Calculated properties

According to r²SCAN, HfRuPtAl (I-4m2) has a bulk resistivity times mean free path along the axis where the product is largest of 400 ×10⁻¹⁶ Ω m².
At the r²SCAN level, CaIn5Al (P4/mmm) shows a bulk resistivity times mean free path along the axis where the product is largest of 13.5 ×10⁻¹⁶ Ω m².